With r2SCAN+rVV10, we obtain for a chemically disordered alloy of MgxZn1−xSe (x = 0.75) (P6_3mc) an energy of mixing of 10.0 meV per atom, a regular solution parameter Ω of 0.107 eV per shared site, a density ρ of 3.75 g/cm^3 and an excess volume relative to Vegard's law of 0.0 %.